| compound | space group | theory | magnetic moment per formula unit [μB] |
|---|---|---|---|
| tridymite-type AlPO4 | P6_3mc | r2SCAN meta-GGA | 0.00 |